Calculated properties

tungsten(VI) oxytetrachloride (I4)
functional: r2SCAN+rVV10
remark: without LO-TO splitting
highest Γ-point phonon frequency: 820 cm^-1

K3Cr(OH)6 (R-3c)
functional: r2SCAN+U
remark: has imaginary modes; without LO-TO splitting
highest Γ-point phonon frequency: 3789 cm^-1